Calculated properties

Task: estimate the HSE06 result for HfSe2S (P21/m).
Answer: calculated E$_{g}$^dir 1.02 eV

Task: estimate the r2SCANh, of the electrons alone, at long wavelengths result for lithiowodginite (LiTa$_{3}$O$_{8}$).
Answer: birefringence Δn 0.111 and index of refraction 2.120

Task: estimate the r²SCAN result for rhombohedral Ta$_{2}$Nb$_{3}$Ru$_{3}$ (R3m, no. 160).
Answer: shortest Ta–Ru distance 2.70 angstrom, shortest Nb–Ru distance 2.71 angstrom, closest Nb–Nb contact distance 2.74 angstrom and shortest Ta–Nb distance 2.76 angstrom

Q: What does r2SCAN+U give for triclinic Ni$_{2}$CoMn$_{3}$(PO$_{4}$)$_{6}$ (P1, no. 1)?
A: The density of states effective mass for electrons is 4.3 m0, the effective conduction band density of states (300 K) is 2.2e+20 per cm³, the energy offset of the next same-spin conduction band is 0.03 eV, the energy of the opposite-spin conduction band minimum above the CBM is 0.35 eV, the effective mass (holes) is 3.1 m0 and the valence-band density-of-states effective mass is 3.7 m0.

Task: estimate the r²SCAN result for tetragonal La$_{2}$IrAuC (P4/mmm, no. 123).
Answer: Bader partial charge averaged over La sites 1.63 e, Bader partial charge averaged over Ir sites -0.67 e, Bader partial charge averaged over Au sites -1.28 e and Bader partial charge averaged over C sites -1.31 e

Task: estimate the r2SCAN+rVV10 result for BaCa4Te5 (C2/m).
Answer: total magnetic moment per atom 0.00 μ_B/atom

Q: What does r²SCAN give for rhombohedral Ba$_{7}$Pt(BO$_{3}$)$_{6}$ (R$\bar{3}$, no. 148)?
A: The bulk modulus is 72 GPa.

Task: estimate the r2SCAN shifted to the HSE06 gap result for LiPbAuS2 (P2/c).
Answer: calculated absorption onset energy minus bandgap 1.42 eV, photon energy hν at the 10 per micron onset of direct absorption 2.95 eV, direct-transition absorption coefficient α(589 nm) 0.51 per μm and ideal solar cell efficiency η (thickness L = 0.5 μm, direct absorption) 6.7 %

Task: estimate the r2SCAN shifted to the HSE06 gap result for orthorhombic Bi$_{3}$BS$_{6}$ (Cmc2$_{1}$, no. 36).
Answer: refractive index n (λ → ∞) 3.31, clamped-ion dielectric permittivity ε(∞) 11.0, n at 589 nm 4.04, zero-frequency electronic birefringence Δn(0) 0.134, optical anisotropy Δn (589 nm) 0.184 and photon energy hν at the 1 per micron onset of direct absorption 2.31 eV

Q: What does PBEsol give for Al3BP3As (Pmm2)?
A: The formation energy from the elements is -0.31 eV per atom.

Q: What does revTPSS give for monoclinic ZrMoWO$_{8}$ (Cm, no. 8) (at a pressure of 3 GPa)?
A: The hole conductivity effective mass (directional harmonic mean) is 1.838 m0.

Task: estimate the r²SCAN result for orthorhombic CrBON (Pmc2$_{1}$, no. 26).
Answer: splitting between the top valence band and the next same-spin band 0.00 eV

Task: estimate the WC result for normal spinel Fe$_{2}$TiO$_{4}$.
Answer: total magnetic moment per atom 1.14 μ_B/atom
As measured, it has a saturation moment per atom of 0.029 μB (ulvöspinel, in a saturating field, approximate; weak net moment of a nominal antiferromagnet).

Task: estimate the MS0 result for an orthorhombic Ti$_{3}$MoIr(001) slab (Cmcm, no. 63) (8.8 Å thin film).
Answer: workfunction 4.51 eV

Task: estimate the r²SCAN result for orthorhombic Y$_{2}$Zn$_{2}$Al (Cmmm, no. 65).
Answer: bulk modulus 70 GPa

Task: estimate the r²SCAN result for Na2LiP3O9·4H2O (P-1).
Answer: average electron effective mass 0.56 m0

Task: estimate the r2SCAN+rVV10 result for Al(100) deposited on Cr$_{3}$Si(100).
Answer: work per unit area to separate the interface into two free surfaces 3.46 J/m2, closest atomic contact across the interface 2.44 angstrom and work function of Al minus that of Cr$_{3}$Si 0.363 eV

Q: What does HSE06 give for C12H14CaN4O8 (C2/c)?
A: The calculated bandgap is 4.65 eV.

Task: estimate the r²SCAN result for tetragonal CaNi$_{5}$Si$_{2}$ (I4/mmm, no. 139) (spin-orbit: if heavy).
Answer: r2SCAN logarithmically averaged phonon energy ħω_log, with the spin-orbit coupling correction if any 18.2 meV, product λ⟨ω²⟩ of EPC constant and mean square phonon frequency in r2SCAN, with any SOC correction 85 meV² and clean-limit depairing current density 0.00 MA/cm²

Task: estimate the RPA@r2SCAN result for hexagonal CsScS$_{2}$ (P6$_{3}$/mmc, no. 194).
Answer: formation energy from the elements -2.06 eV per atom

Task: estimate the r²SCAN result for orthorhombic BaTb$_{2}$ZnO$_{5}$ (Pnma, no. 62).
Answer: average electron effective mass 1.00 m0

Q: What does r²SCAN give for orthorhombic Ta$_{2}$CuSi (Amm2, no. 38)?
A: The imaginary part of the interband dielectric function at 0.5 eV is 16, the imaginary part of the interband dielectric function at 0.75 eV is 25, the imaginary part of the interband dielectric function at 1 eV is 25, the imaginary part of the interband dielectric function at 1.25 eV is 26, the imaginary part of the interband dielectric function at 1.5 eV is 27 and the imaginary part of the interband dielectric function at 2 eV is 21.

Task: estimate the r2SCAN+rVV10 result for Cs4SrCl6 (R-3c).
Answer: average electron effective mass 0.46 m0

Q: What does HSE06 give for tetragonal Cu$_{3}$SbTe$_{4}$ (I$\bar{4}$2m, no. 121) (ε$_{biax}$ = +3% in the (001) plane, all other strains zero)?
A: The calculated bandgap is 0.00 eV.

Q: What does r2SCAN + spin-orbit coupling give for monoclinic Li$_{2}$TlAg$_{3}$Br$_{6}$ (C2/m, no. 12)?
A: The spin splitting of the valence band is 0.00 meV, the valence-band linear Rashba/Dresselhaus spin-splitting coefficient is 0.00 eV Å, the energy separation of the spin-split conduction bands is 0.00 meV and the linear spin-splitting coefficient of the conduction band is 0.00 eV Å.

Task: estimate the r2SCAN+rVV10 result for FeTe4 (P21/c).
Answer: formation energy from the elements 0.02 eV per atom

Q: What does HSE06+D3 give for monoclinic TiS$_{3}$ (P2$_{1}$/m, no. 11) (+3.6% [100]/[010] shear strain)?
A: The calculated E$_{g}$ (direct) is 0.967 eV, the E$_{strain}$ is 2.804 meV/atom and the τ is 1.357 GPa.
In the lab, unstrained TiS3 (P21/m) shows a band gap of 1.3 eV.

Task: estimate the r2SCAN+rVV10 result for P63/mmc Ti2GaN(0001) on R-3c NdAlO3(10-11).
Answer: closest atomic contact across the interface 2.03 angstrom and dipole potential step across the interface 1.63 eV

Task: estimate the r2SCAN+rVV10 result for FrAuBr2Cl (I4/mmm).
Answer: zz component of the Fr electric-field-gradient tensor in its principal axis system -0.95 ×10²¹ V/m², (V$_{xx}$ − V$_{yy}$)/V$_{zz}$ at the Fr site 0.00, zz component of the Br electric-field-gradient tensor in its principal axis system 56.2 ×10²¹ V/m², (V$_{xx}$ − V$_{yy}$)/V$_{zz}$ at the Br site 0.06, magnitude of e²qQ/h at the Br site 419 MHz and highest pure quadrupole resonance frequency of bromine 210 MHz

Task: estimate the r2SCAN + spin-orbit coupling result for n-type conduction in cubic Tl$_{2}$TeCl$_{6}$ (Fm$\bar{3}$m, no. 225).
Answer: (PF/τ)_max (300 K) 14 ×10¹⁰ W/(m K² s), (PF/τ)_max (600 K) 29 ×10¹⁰ W/(m K² s) and (PF/τ)_max (900 K) 34 ×10¹⁰ W/(m K² s)

Task: estimate the r²SCAN result for monoclinic FePd$_{8}$Pt$_{2}$ (C2/m, no. 12).
Answer: calculated bandgap 0.00 eV

Task: estimate the r2SCAN+rVV10 result for I-42d AgGaTe2(110) on Pnnm FeSe2(001).
Answer: work per unit area to separate the interface into two free surfaces 0.684 J/m2, closest atomic contact across the interface 2.42 angstrom and dipole potential step across the interface -0.189 eV